Computed values

When the 189Os nuclear gamma resonance (NGR) spectrum of cesium osmium fluoride (Cs2OsF6) (I4/mmm, tetragonal) is calculated with r2SCAN meta-GGA, the isomer shift against a source of ¹⁸⁹Ir (Os) is 1.44 mm/s.
When the 189Os nuclear gamma resonance (NGR) spectrum of bismuth osmium oxide (BiOs2O6) (C2/c, monoclinic) is calculated with r2SCAN meta-GGA, the isomer shift against a source of ¹⁸⁹Ir (Os) is 0.36 mm/s.